Calculated properties

Task: estimate the r²SCAN result for orthorhombic VMo2 (space group #63).
Answer: ε″ (interband, 3 eV) 23 and ε″ (interband, 5 eV) 15